First-principles data

[r2SCANh] wulfenite (lead molybdenum oxide): magnetic moment per atom = 0.00 Bohr magnetons per atom